## RbCO2N4 (space group C2/c, #15)
DFT (r2SCAN) results
remark: without LO-TO splitting
top optical phonon: 1467 cm⁻¹

## epsilon-Ag3Sn (space group Pmmn, #59), dilute Pd impurity
DFT (r2SCAN) results
remark: it replaces Ag; with a chemical potential of 0.0 eV for the replaced atom
heat of solution from its element: -0.71 eV

## MoO(OH) (space group R3m, #160)
r2SCAN+U results
calculated least direct gap: 3.83 eV
calculated band gap with spin-orbit coupling: 3.71 eV

## Cr2Te4O11 (space group P2_1/c, #14), (100) surface, outermost layer O, subsurface Te, O and O
r2SCAN+U results
surface energy: 0.74 J/m²

## Mg6GeO8 (space group Fm-3m, #225), oxygen self-interstitial (O_i), in the growth regime where the defect forms most readily
r2SCAN with HSE06 band edges results
formation energy with Fermi level in mid gap: 3.66 eV

## NbNiAs (space group Pnma, #62), negative charge carriers (e⁻)
r2SCAN + SOC results
remark: The undoped crystal's own electrons and holes change the coefficient by 10 μV/K or more up to 10²¹ per cm³ at 300 K, up to 10²¹ at 600 K and up to 10²¹ at 900 K, and the second set's often at heavier doping and lower temperature too. Those values, of which some even have their sign reversed, hang on the overlap, and on giving electrons and holes the same relaxation time. r2SCAN can close a real gap. HSE06 gives these bands no gap
Seebeck coefficient at 300 K (doping 1e+18 per cm³): 14 μV/K
Seebeck coefficient at 300 K (doping 1e+19 per cm³): 14 μV/K
Seebeck coefficient at 300 K (doping 1e+20 per cm³): 8 μV/K
Seebeck coefficient at 300 K (doping 1e+21 per cm³): -40 μV/K

## Rh5Ni3 (space group I-4m2, #119), using the Co5Ni3 cell parameters
r2SCAN-L results
density of states within about 0.2 eV of the Fermi level: 1.568 states/eV per atom

## Ag2MgGeS4 (space group I-4, #82), lithium at the magnesium position (Li_Mg), in the growth regime where the defect forms most readily
r2SCAN with HSE06 band edges results
remark: further charges may be stable
formation energy with Fermi level in mid gap: -0.01 eV

## Tl5AtF8 (space group I-4, #82)
DFT (r2SCAN) results
calculated band gap: 2.82 eV

## MgBeTe2 (space group Pna2_1, #33), (320) surface
DFT (r2SCAN) results
surface energy: 0.34 J/m²

## VO(S2O7)(SO4) (space group P-1, #2)
r2SCAN+rVV10 results
remark: may be too low, without LO-TO splitting
highest phonon frequency: 1317 cm-1

## Ba3Ag2Ga4 (space group C2/m, #12)
DFT (r2SCAN) results
plasma frequency: 2.95 eV
rms Fermi velocity: 4.17 ×10⁵ m/s
resistivity times mean free path: 26.5 ×10⁻¹⁶ Ω m²
lowest plasma frequency: 1.40 eV
highest plasma frequency: 3.91 eV
resistivity times mean free path along best axis: 16.0 ×10⁻¹⁶ Ω m²

## AgWO3 (space group Pm-3m, #221)
r2SCANh results
energy of formation: -1.58 eV per atom

## KAcSnS4 (space group P2_1/m, #11)
r2SCAN+rVV10 results
distance to the next valence band: 0.22 eV

## CoPdAgIn (space group Pmmm, #47), under +3% shear between [001] and [010]
PBEsol+DMFT results
calculated band gap: 0.00 eV

## Pt3Co gate on a-SiO2
r2SCAN with HSE06 band edges results
remark: a learned potential made the glass; doubtful
hole barrier: 4.158 eV